DFT results

Mg2InN (R-3m) by DFT (r2SCAN) → interband part of Im ε(ω) at a photon energy of 0.5 eV 49, interband part of Im ε(ω) at a photon energy of 0.75 eV 58, interband part of Im ε(ω) at a photon energy of 1 eV 39, interband part of Im ε(ω) at a photon energy of 1.25 eV 13, interband part of Im ε(ω) at a photon energy of 1.5 eV 7.6, interband part of Im ε(ω) at a photon energy of 2 eV 3.4
Zn4Pt3Mg2 (No. 12) by DFT (r2SCAN) → interband part of Im ε(ω) at a photon energy of 0.5 eV 83, interband part of Im ε(ω) at a photon energy of 0.75 eV 30, interband part of Im ε(ω) at a photon energy of 1 eV 24, interband part of Im ε(ω) at a photon energy of 1.25 eV 17, interband part of Im ε(ω) at a photon energy of 1.5 eV 15, interband part of Im ε(ω) at a photon energy of 2 eV 15
Ba6RhAu (C2/m) by r2SCAN+rVV10 → interband part of Im ε(ω) at a photon energy of 3 eV 6.0, interband part of Im ε(ω) at a photon energy of 5 eV 2.2
In6IrRh5 (No. 10) by DFT (r2SCAN) → interband part of Im ε(ω) at a photon energy of 0.5 eV 25, interband part of Im ε(ω) at a photon energy of 0.75 eV 19, interband part of Im ε(ω) at a photon energy of 1 eV 19, interband part of Im ε(ω) at a photon energy of 1.25 eV 18, interband part of Im ε(ω) at a photon energy of 1.5 eV 16, interband part of Im ε(ω) at a photon energy of 2 eV 15
Rh2Ca2GeSi (No. 99) by DFT (r2SCAN) → interband part of Im ε(ω) at a photon energy of 0.5 eV 16, interband part of Im ε(ω) at a photon energy of 0.75 eV 16, interband part of Im ε(ω) at a photon energy of 1 eV 22, interband part of Im ε(ω) at a photon energy of 1.25 eV 23, interband part of Im ε(ω) at a photon energy of 1.5 eV 17, interband part of Im ε(ω) at a photon energy of 2 eV 14
Pt6Sr2SiB (No. 166) by DFT (r2SCAN) → interband part of Im ε(ω) at a photon energy of 0.5 eV 35, interband part of Im ε(ω) at a photon energy of 0.75 eV 35, interband part of Im ε(ω) at a photon energy of 1 eV 31, interband part of Im ε(ω) at a photon energy of 1.25 eV 32, interband part of Im ε(ω) at a photon energy of 1.5 eV 32, interband part of Im ε(ω) at a photon energy of 2 eV 18
ordered YSe0.75S0.25 (No. 65) by DFT (r2SCAN) → interband part of Im ε(ω) at a photon energy of 3 eV 1.9, interband part of Im ε(ω) at a photon energy of 5 eV 6.0
Cu3Ag (Cmmm) by DFT (r2SCAN) → interband part of Im ε(ω) at a photon energy of 0.5 eV 26, interband part of Im ε(ω) at a photon energy of 0.75 eV 7.0, interband part of Im ε(ω) at a photon energy of 1 eV 3.1, interband part of Im ε(ω) at a photon energy of 1.25 eV 1.7, interband part of Im ε(ω) at a photon energy of 1.5 eV 1.1, interband part of Im ε(ω) at a photon energy of 2 eV 5.8
ZnRhNi2 (No. 65) by DFT (r2SCAN) → interband part of Im ε(ω) at a photon energy of 3 eV 12, interband part of Im ε(ω) at a photon energy of 5 eV 6.6
FeTaSc2 (No. 99) by DFT (r2SCAN) → interband part of Im ε(ω) at a photon energy of 3 eV 13, interband part of Im ε(ω) at a photon energy of 5 eV 9.7
Ni4CaP2 (No. 136) by DFT (r2SCAN) → interband part of Im ε(ω) at a photon energy of 3 eV 8.6, interband part of Im ε(ω) at a photon energy of 5 eV 6.1
ZnCuBaGe2 (No. 119) by DFT (r2SCAN) → interband part of Im ε(ω) at a photon energy of 3 eV 14, interband part of Im ε(ω) at a photon energy of 5 eV 7.9
Ag5Ga (C2/m) by DFT (r2SCAN) → interband part of Im ε(ω) at a photon energy of 0.5 eV 51, interband part of Im ε(ω) at a photon energy of 0.75 eV 43, interband part of Im ε(ω) at a photon energy of 1 eV 36, interband part of Im ε(ω) at a photon energy of 1.25 eV 22, interband part of Im ε(ω) at a photon energy of 1.5 eV 13, interband part of Im ε(ω) at a photon energy of 2 eV 7.8
Ag2RhMg3 (No. 164) by DFT (r2SCAN) → interband part of Im ε(ω) at a photon energy of 0.5 eV 115, interband part of Im ε(ω) at a photon energy of 0.75 eV 60, interband part of Im ε(ω) at a photon energy of 1 eV 37, interband part of Im ε(ω) at a photon energy of 1.25 eV 18, interband part of Im ε(ω) at a photon energy of 1.5 eV 12, interband part of Im ε(ω) at a photon energy of 2 eV 9.3
Ca2GeSi (Amm2) by DFT (r2SCAN) → interband part of Im ε(ω) at a photon energy of 0.5 eV 6.2, interband part of Im ε(ω) at a photon energy of 0.75 eV 7.8, interband part of Im ε(ω) at a photon energy of 1 eV 10, interband part of Im ε(ω) at a photon energy of 1.25 eV 5.9, interband part of Im ε(ω) at a photon energy of 1.5 eV 4.3, interband part of Im ε(ω) at a photon energy of 2 eV 6.6
TaAuZn2 (P4/mmm) by DFT (r2SCAN) → interband part of Im ε(ω) at a photon energy of 0.5 eV 49, interband part of Im ε(ω) at a photon energy of 0.75 eV 39, interband part of Im ε(ω) at a photon energy of 1 eV 33, interband part of Im ε(ω) at a photon energy of 1.25 eV 33, interband part of Im ε(ω) at a photon energy of 1.5 eV 23, interband part of Im ε(ω) at a photon energy of 2 eV 17
Ca4MgZn3 (R-3m) by DFT (r2SCAN) → interband part of Im ε(ω) at a photon energy of 3 eV 5.6, interband part of Im ε(ω) at a photon energy of 5 eV 2.6
ZnPdRhSc (No. 216) by DFT (r2SCAN) → interband part of Im ε(ω) at a photon energy of 3 eV 9.6, interband part of Im ε(ω) at a photon energy of 5 eV 12
ZnIrMg6 (No. 139) by DFT (r2SCAN) → interband part of Im ε(ω) at a photon energy of 0.5 eV 51, interband part of Im ε(ω) at a photon energy of 0.75 eV 56, interband part of Im ε(ω) at a photon energy of 1 eV 45, interband part of Im ε(ω) at a photon energy of 1.25 eV 40, interband part of Im ε(ω) at a photon energy of 1.5 eV 27, interband part of Im ε(ω) at a photon energy of 2 eV 22
Al4CoLa (No. 51) by DFT (r2SCAN) → interband part of Im ε(ω) at a photon energy of 0.5 eV 20, interband part of Im ε(ω) at a photon energy of 0.75 eV 22, interband part of Im ε(ω) at a photon energy of 1 eV 29, interband part of Im ε(ω) at a photon energy of 1.25 eV 42, interband part of Im ε(ω) at a photon energy of 1.5 eV 41, interband part of Im ε(ω) at a photon energy of 2 eV 27
InZnPtLa2 (No. 11) by DFT (r2SCAN) → interband part of Im ε(ω) at a photon energy of 0.5 eV 62, interband part of Im ε(ω) at a photon energy of 0.75 eV 49, interband part of Im ε(ω) at a photon energy of 1 eV 34, interband part of Im ε(ω) at a photon energy of 1.25 eV 32, interband part of Im ε(ω) at a photon energy of 1.5 eV 25, interband part of Im ε(ω) at a photon energy of 2 eV 18
Zn3AgNi2 (No. 123) by DFT (r2SCAN) → interband part of Im ε(ω) at a photon energy of 3 eV 12, interband part of Im ε(ω) at a photon energy of 5 eV 7.5
LiLuPtPb (F-43m) by DFT (r2SCAN) → interband part of Im ε(ω) at a photon energy of 3 eV 15, interband part of Im ε(ω) at a photon energy of 5 eV 14
Ag2PdLa2 (No. 38) by DFT (r2SCAN) → interband part of Im ε(ω) at a photon energy of 0.5 eV 71, interband part of Im ε(ω) at a photon energy of 0.75 eV 45, interband part of Im ε(ω) at a photon energy of 1 eV 35, interband part of Im ε(ω) at a photon energy of 1.25 eV 24, interband part of Im ε(ω) at a photon energy of 1.5 eV 16, interband part of Im ε(ω) at a photon energy of 2 eV 10